Simulation summary

According to r²SCAN, AgBi2PuO8 (C2/m) has an occupation n_4d per Ag atom of 9.1, an occupied Ag 4d band centre relative to EF of -4.44 eV, an occupation n_6s per Bi atom of 1.7, an occupied Bi 6s band centre relative to EF of -8.58 eV, an occupation n_6p per Bi atom of 1.2 and an occupied Bi 6p band centre relative to EF of -4.36 eV.
At the r2SCAN+U level, V3O4F2 (P-1, No. 2) shows an occupation n_3d per V atom of 3.0, an occupied V 3d band centre relative to EF of -3.19 eV, an occupation n_2p per O atom of 4.9, an occupied O 2p band centre relative to EF of -4.65 eV, an occupation n_2p per F atom of 5.6 and an occupied F 2p band centre relative to EF of -6.73 eV.
At the r2SCAN+rVV10 level, Cs2TlInBr6 (P21/c) shows an occupation n_5p per Cs atom of 6.0, an occupied Cs 5p band center relative to the valence band maximum of -7.22 eV, an occupation n_6s per Tl atom of 1.9, an occupied Tl 6s band center relative to the valence band maximum of -3.53 eV, an occupation n_6p per Tl atom of 0.9 and an occupation n_5s per In atom of 0.9.
At the r²SCAN level, Hf2NiAs2 (hafnium nickel arsenide) (P63/mmc, No. 194) shows an occupation n_4p per As atom of 3.8 and an occupied As 4p band centre relative to EF of -4.96 eV.
At the r2SCAN+rVV10 level, ZnInAlTe2Se2 (C2, No. 5) shows an occupation n_3d per Zn atom of 10, an occupied Zn 3d band center relative to the valence band maximum of -6.92 eV, an occupation n_5s per In atom of 1.1, an occupied In 5s band center relative to the valence band maximum of -6.15 eV, an occupation n_5p per In atom of 1.7 and an occupation n_3p per Al atom of 1.7.
At the r²SCAN level, Sc2Se2S (C2/m, No. 12) shows an occupation n_3d per Sc atom of 1.6, an occupation n_4p per Se atom of 4.7, an occupied Se 4p band center relative to the valence band maximum of -2.22 eV, an occupation n_3p per S atom of 4.8 and an occupied S 3p band center relative to the valence band maximum of -2.63 eV.
According to r²SCAN, TiMnRh2 (P4/mmm) has an occupation n_3d per Ti atom of 2.7, an occupied Ti 3d band centre relative to EF of -2.99 eV, an occupation n_3d per Mn atom of 5.5, an occupied Mn 3d band centre relative to EF of -3.09 eV, an occupation n_4d per Rh atom of 8.4 and an occupied Rh 4d band centre relative to EF of -3.25 eV.
According to r2SCAN+rVV10, Sr2GeBr6 (P21/c, No. 14) has an occupation n_4s per Ge atom of 2.0, an occupied Ge 4s band center relative to the valence band maximum of -5.96 eV, an occupation n_4p per Ge atom of 1.7, an occupation n_4p per Br atom of 5.6 and an occupied Br 4p band center relative to the valence band maximum of -2.26 eV.
According to r²SCAN, MoAl2 (Cmcm) has an occupation n_4d per Mo atom of 5.7, an occupied Mo 4d band centre relative to EF of -2.12 eV, an occupation n_3p per Al atom of 2.0 and an occupied Al 3p band centre relative to EF of -3.62 eV.
According to r2SCAN+rVV10, C24H44N2O4 (P-1, No. 2) has an occupation n_2p per C atom of 3.0, an occupied C 2p band center relative to the valence band maximum of -3.73 eV, an occupation n_1s per H atom of 0.7, an occupied H 1s band center relative to the valence band maximum of -4.05 eV, an occupation n_2p per O atom of 4.7 and an occupied O 2p band center relative to the valence band maximum of -3.03 eV.
According to r2SCAN+rVV10, BaAl2(CO3)2(OH)4·3H2O (P-1) has an occupation n_5p per Ba atom of 6.0, an occupied Ba 5p band center relative to the valence band maximum of -9.87 eV, an occupation n_3p per Al atom of 0.7, an occupied Al 3p band center relative to the valence band maximum of -4.83 eV, an occupation n_1s per H atom of 0.4 and an occupied H 1s band center relative to the valence band maximum of -6.33 eV.
According to r²SCAN, intermetallic ScHf5Ru4 (P4/mmm, No. 123) has an occupation n_3d per Sc atom of 1.9, an occupied Sc 3d band centre relative to EF of -1.25 eV, an occupation n_5d per Hf atom of 2.9, an occupied Hf 5d band centre relative to EF of -2.84 eV, an occupation n_4d per Ru atom of 7.4 and an occupied Ru 4d band centre relative to EF of -3.00 eV.
At the r²SCAN level, intermetallic Ca2LaAg2Al7 (R-3m, No. 166) shows an occupation n_5d per La atom of 2.3, an occupied La 5d band centre relative to EF of -2.32 eV, an occupation n_4f per La atom of 0.2, an occupied La 4f band centre relative to EF of -1.79 eV, an occupation n_4d per Ag atom of 9.7 and an occupied Ag 4d band centre relative to EF of -5.82 eV.
At the r²SCAN level, Mg2AsPO7 (Cm, No. 8) shows an occupation n_2p per O atom of 5.1 and an occupied O 2p band center relative to the valence band maximum of -2.59 eV.
According to r²SCAN, intermetallic MgPd6In5 (Cmmm, No. 65) has an occupation n_4d per Pd atom of 9.4, an occupied Pd 4d band centre relative to EF of -3.29 eV, an occupation n_5s per In atom of 1.0, an occupied In 5s band centre relative to EF of -6.69 eV, an occupation n_5p per In atom of 2.2 and an occupied In 5p band centre relative to EF of -3.73 eV.
At the r2SCAN+U level, Rb2RaU2O7 (I4/mmm) shows an occupation n_4p per Rb atom of 5.9, an occupied Rb 4p band center relative to the valence band maximum of -10.50 eV, an occupation n_6d per U atom of 1.7, an occupied U 6d band center relative to the valence band maximum of -3.77 eV, an occupation n_5f per U atom of 2.6 and an occupied U 5f band center relative to the valence band maximum of -1.52 eV.
According to r²SCAN, intermetallic SrLaAu4 (Immm, No. 71) has an occupation n_5d per La atom of 2.2, an occupied La 5d band centre relative to EF of -2.87 eV, an occupation n_4f per La atom of 0.2, an occupied La 4f band centre relative to EF of -2.45 eV, an occupation n_5d per Au atom of 9.7 and an occupied Au 5d band centre relative to EF of -4.62 eV.
At the r²SCAN level, intermetallic SrCaMg2Ag4 (R-3m, No. 166) shows an occupation n_4d per Ag atom of 9.9 and an occupied Ag 4d band centre relative to EF of -5.19 eV.
According to r²SCAN, intermetallic TiPtGa (P63/mmc, No. 194) has an occupation n_3d per Ti atom of 2.8, an occupied Ti 3d band centre relative to EF of -2.12 eV, an occupation n_5d per Pt atom of 8.9, an occupied Pt 5d band centre relative to EF of -4.14 eV, an occupation n_4s per Ga atom of 1.2 and an occupied Ga 4s band centre relative to EF of -7.47 eV.
According to r²SCAN, intermetallic Sc4HfCo5 (P4/mmm, No. 123) has an occupation n_3d per Sc atom of 2.0, an occupied Sc 3d band centre relative to EF of -1.68 eV, an occupation n_5d per Hf atom of 3.2, an occupied Hf 5d band centre relative to EF of -2.50 eV, an occupation n_3d per Co atom of 7.9 and an occupied Co 3d band centre relative to EF of -1.73 eV.
According to r²SCAN, ordered RuGa0.2Al0.8 (P4/mmm, No. 123) has an occupation n_4d per Ru atom of 7.6, an occupied Ru 4d band centre relative to EF of -2.12 eV, an occupation n_4s per Ga atom of 0.9, an occupied Ga 4s band centre relative to EF of -7.46 eV, an occupation n_4p per Ga atom of 2.0 and an occupied Ga 4p band centre relative to EF of -3.92 eV.
According to r2SCAN+rVV10, C10H7F3N2O2 (P21, No. 4) has an occupation n_2p per N atom of 2.7, an occupied N 2p band center relative to the valence band maximum of -4.65 eV, an occupation n_2p per F atom of 5.3 and an occupied F 2p band center relative to the valence band maximum of -5.85 eV.
At the r2SCAN+U level, Ba2YUO6 (barium yttrium uranium oxide) (I4/m, No. 87) shows an occupation n_5p per Ba atom of 5.9, an occupied Ba 5p band center relative to the valence band maximum of -12.13 eV, an occupation n_4d per Y atom of 1.2, an occupied Y 4d band center relative to the valence band maximum of -3.39 eV, an occupation n_6d per U atom of 1.6 and an occupied U 6d band center relative to the valence band maximum of -3.82 eV.
According to r²SCAN, intermetallic Mg9InBi2 (P4/mmm, No. 123) has an occupation n_6p per Bi atom of 4.7 and an occupied Bi 6p band centre relative to EF of -3.33 eV.
At the r2SCAN+rVV10 level, C4H4N2NiO10V4 (Cmcm) shows an occupation n_3d per Ni atom of 8.2, an occupied Ni 3d band center relative to the valence band maximum of -3.02 eV, an occupation n_3d per V atom of 3.0, an occupied V 3d band center relative to the valence band maximum of -4.79 eV, an occupation n_2p per C atom of 2.4 and an occupied C 2p band center relative to the valence band maximum of -6.75 eV.
At the r2SCAN+U level, chromium vanadate (Imma, No. 74) shows an occupation n_3d per Cr atom of 4.0, an occupied Cr 3d band center relative to the valence band maximum of -2.40 eV, an occupation n_3d per V atom of 2.9, an occupied V 3d band center relative to the valence band maximum of -4.59 eV, an occupation n_2p per O atom of 4.8 and an occupied O 2p band center relative to the valence band maximum of -3.69 eV.
According to r2SCAN+U, Rb2Mn3O4 (C2/c) has an occupation n_4p per Rb atom of 5.9, an occupied Rb 4p band center relative to the valence band maximum of -11.44 eV, an occupation n_3d per Mn atom of 5.2, an occupied Mn 3d band center relative to the valence band maximum of -2.83 eV, an occupation n_2p per O atom of 5.3 and an occupied O 2p band center relative to the valence band maximum of -3.25 eV.
According to r2SCAN+rVV10, MnC10O2N8H8 (P-1, No. 2) has an occupation n_2p per N atom of 3.2, an occupied N 2p band center relative to the valence band maximum of -4.89 eV, an occupation n_1s per H atom of 0.6 and an occupied H 1s band center relative to the valence band maximum of -6.22 eV.
According to r2SCAN+rVV10, C12H8FeN4S2 (C2/c, No. 15) has an occupation n_3d per Fe atom of 6.6, an occupied Fe 3d band center relative to the valence band maximum of -1.14 eV, an occupation n_2p per C atom of 2.5, an occupied C 2p band center relative to the valence band maximum of -5.91 eV, an occupation n_2p per N atom of 3.4 and an occupied N 2p band center relative to the valence band maximum of -5.58 eV.
At the r²SCAN level, NaLi2CuH4 (sodium lithium copper hydride) (I-42m, No. 121) shows an occupation n_3d per Cu atom of 9.8, an occupied Cu 3d band center relative to the valence band maximum of -2.18 eV, an occupation n_1s per H atom of 1.5 and an occupied H 1s band center relative to the valence band maximum of -3.84 eV.
According to r2SCAN+rVV10, C7H9FO3 (P212121, No. 19) has an occupation n_2p per C atom of 2.6, an occupied C 2p band center relative to the valence band maximum of -4.79 eV, an occupation n_1s per H atom of 0.6, an occupied H 1s band center relative to the valence band maximum of -5.14 eV, an occupation n_2p per O atom of 4.7 and an occupied O 2p band center relative to the valence band maximum of -3.21 eV.
According to r2SCAN+rVV10, Pt2Bi3Te (platinum bismuth telluride) (P-3m1, No. 164) has an occupation n_5s per Te atom of 1.8, an occupied Te 5s band centre relative to EF of -11.92 eV, an occupation n_5p per Te atom of 4.1 and an occupied Te 5p band centre relative to EF of -3.77 eV.